DFT results

Sc6AlInN8 (Pmm2)
functional: r²SCAN
unit cell volume: 180.1 Å³
number of formula units Z: 1

Sc₄Zr₂Al₂SiC (I4/mmm, tetragonal)
functional: GGA-PBEsol
conventional cell volume: 409.5 Å³
number of atoms in the cell: 20

Ba2ZrTiO6 (P4/mmm)
functional: r²SCAN
unit cell volume: 138.1 Å³
number of formula units Z: 1

SnSi₃S₈ (C2, monoclinic)
functional: N12
unit cell volume: 566.4 Å³
number of atoms in the cell: 24
volume per atom: 23.60 Å³

C₂₂H₂₄N₂O₆S (P1, triclinic)
functional: r²SCAN+rVV10
unit cell volume (55 atoms): 518.1 Å³
volume per atom: 9.420 Å³

Be (P6₃/mmc, hexagonal)
functional: rSCAN
volume of the conventional unit cell (2 atoms): 15.92 Å³

GaP
functional: MS2
cell volume V (8 atoms): 165.8 Å³

CaLa₂S₄ (I4̄2d, tetragonal)
functional: r²SCAN
unit-cell volume: 659.4 Å³
number of formula units Z: 4

NbV2Mo6 (P-1)
functional: r²SCAN
volume of the conventional unit cell: 138.0 Å³
number of formula units Z: 1

Pd₂Pt₂Si (Cmmm, orthorhombic)
functional: r²SCAN
unit cell volume (Z = 2): 153.5 Å³

Heusler TiCo₂Sn (Fm3̄m, cubic)
functional: GGA-PBEsol
cell volume V (Z = 4): 216.8 Å³
volume per atom: 13.55 Å³

rock-salt YbTe
functional: r²SCAN
unit cell volume (Z = 4): 247.1 Å³
volume per atom: 30.88 Å³

AgC₄P₃ (Ima2, orthorhombic)
functional: r²SCAN+D3(BJ)
cell volume (Z = 4): 638.8 Å³
volume per atom: 19.96 Å³

triclinic CuWO4 (P-1)
functional: PET-OMat-S (machine-learned potential)
remark: not the ground state
volume of the unit cell: 141.8 Å³
number of atoms in the cell: 12

Ra₂LuRuO₆ (Fm3̄m, cubic)
functional: r²SCAN
volume of the conventional unit cell: 586.8 Å³
number of atoms in the cell: 40

ZrTi₃Si₂Ge₂ (Pmm2, orthorhombic)
functional: DFT-LDA
unit cell volume: 123.7 Å³
number of atoms in the cell: 8